Simulation summary

Task: estimate the DFT-r2SCAN result for Zn3Ni12Cr [P4/mmm].
Answer: resistivity × MFP, worst axis 22.2 ×10⁻¹⁶ Ω m² and degree of transport spin polarisation 22 %

Task: estimate the DFT-r2SCAN result for SrLaGa2 [P21/m].
Answer: resistivity × MFP, worst axis 78.2 ×10⁻¹⁶ Ω m²